Calculated properties

When Pd₄Au₃Sn₂ in No. 12 is calculated with DFT (PBEsol), the cell volume (Z = 2) is 298.1 Å³.

We ran SG4 on ordered CaS₀.₈Se₀.₂ in No. 139 and found that its cell volume is 459.6 Å³ and its number of atoms in the cell is 20.

When SnSiO₄ in No. 119 is calculated with MACE-MPA-0 (machine-learned potential), the cell volume is 139.1 Å³ and the number of formula units Z is 2.

We ran DFT (PBE) on Si₇C in No. 156 and found that its cell volume (Z = 1) is 143.1 Å³ and its volume per atom is 17.89 Å³.

When W3Fe5 in P4/mmm is calculated with r2SCAN-L, the cell volume is 104.5 Å³ and the number of formula units Z is 1.

When HfMoS3Te in P3m1 is calculated with rVV10, the cell volume (6 atoms) is 131.7 Å³ and the volume per atom is 21.94 Å³.

We ran PET-OMAD-S (machine-learned potential) on SiC in P3m1 and found that its cell volume (10 atoms) is 103.5 Å³ and its volume per atom is 10.35 Å³.

When ordered Ta₀.₅Nb₀.₅C in No. 187 is calculated with PET-OMat-S (machine-learned potential), the cell volume is 53.24 Å³, the number of atoms in the cell is 4 and the volume per atom is 13.31 Å³.

We ran PET-OMat-S (machine-learned potential) on ordered In₀.₂₅Ga₀.₇₅P₀.₂₅Sb₀.₇₅ in No. 156 and found that its cell volume is 234.2 Å³ and its number of atoms in the cell is 8.

When Na₂Pd₃Ni₃Ge₄ in No. 191 is calculated with DFT (PBE), the cell volume (12 atoms) is 201.2 Å³.

When Ta4RuNi in I422 is calculated with DFT (PBE), the cell volume is 198.2 Å³ and the number of atoms in the cell is 12.

We ran hybrid DFT (HSE06) on La3In2 in Immm and found that its cell volume is 324.2 Å³ and its number of atoms in the cell is 10.

When lacunar spinel GaNb₄S₈ is calculated with OFR2, the cell volume (Z = 4) is 991.1 Å³.

When Cr₂RhTe₆ in No. 162 is calculated with r2SCAN+rVV10, the cell volume is 229.2 Å³, the number of formula units Z is 1 and the volume per atom is 25.47 Å³.

We ran MACE-MPA-0 (machine-learned potential) on Au₃PdSn₄ in No. 164 and found that its cell volume (8 atoms) is 183.8 Å³ and its volume per atom is 22.97 Å³.

We ran r2SCAN+rVV10 on LuPtZn in No. 62 and found that its cell volume is 219.0 Å³ and its number of formula units Z is 4.